Calculated properties

Cu1 Ni1 [P$\bar{6}$m2, no. 187]
functional: EAM (force field)
volume of the unit cell (Z = 1): 23.05 Å³
volume per atom: 11.52 Å³

B6 Gd1 Ni12 [R$\bar{3}$m, no. 166]
functional: r²SCAN
volume of the unit cell (hexagonal axes, 57 atoms): 564.3 Å³

Ga3 Rh1 [P4$_2$/mnm, no. 136]
functional: LAK
cell volume (Z = 4): 291.7 Å³

skippenite (Bi$_2$TeSe$_2$) [R$\bar{3}$m, no. 166]
functional: HSE06+D3
volume of the unit cell (hexagonal axes): 433.5 Å³
number of atoms in the cell: 15

rock-salt VC [Fm$\bar{3}$m, no. 225]
functional: GGA-PBE
unit cell volume: 71.78 Å³
number of atoms in the cell: 8

ScAuGe [P63mc]
functional: r²SCAN
cell volume V (Z = 2): 112.0 Å³
volume per atom: 18.67 Å³

LiFeZr2O6 [R3]
functional: GGA-PBEsol
unit-cell volume (hexagonal axes, 30 atoms): 341.1 Å³

ordered YSn$_{0.5}$Ge$_{0.5}$ [Pm, no. 6]
functional: GGA-PBEsol
cell volume V: 97.33 Å³
number of atoms in the cell: 4
volume per atom: 24.33 Å³